## hcp Zn in P63/mmc
DFT (PBEsol) results
remark: doubtful: the k-mesh, or the interpolation on it, may be too coarse
unit cell volume (2 atoms): 28.34 Å³
volume per atom: 14.17 Å³

## Ag4CuAu3Bi4 in I-42m
DFT (PBEsol) results
unit cell volume (Z = 2): 510.5 Å³

## ThAlPt$_2$ in Cmcm, #63
DFT (r2SCAN) results
unit cell volume (Z = 4): 325.4 Å³
volume per atom: 20.34 Å³

## CaCd$_2$As$_2$ in P-3m1, #164
DFT-LDA results
unit cell volume: 112.6 Å³
number of formula units Z: 1
volume per atom: 22.53 Å³

## Mo$_4$Cu$_3$O$_{12}$ in Im-3, #204
SevenNet-0 (machine-learned potential) results
unit cell volume (Z = 2): 436.6 Å³

## ZrMoSeTe$_3$ in Pm, #6
rev-vdW-DF2 results
unit cell volume (Z = 2): 318.0 Å³
volume per atom: 26.50 Å³

## As$_2$SeS$_2$ in Pna2$_1$, #33
r2SCAN+D4 results
unit cell volume (20 atoms): 515.2 Å³

## TiS in F-43m, #216
PET-OMat-S (machine-learned potential) results
unit cell volume: 161.9 Å³
number of atoms in the cell: 8
volume per atom: 20.24 Å³